K2TiO2(O2) (C2/c); derived from HSE06, and from the study of self-trapping (r2SCAN, with the carrier's self-interaction removed), with any spin-orbit correction; calculated Eg (incl. any SOC shift) − STH level depth: 2.06 eV
Rb8HBr4F3 (R-3m, No. 166); derived from HSE06, and from the study of self-trapping (r2SCAN+rVV10, with the carrier's self-interaction removed), with any spin-orbit correction; calculated Eg (incl. any SOC shift) − STH level depth: 3.15 eV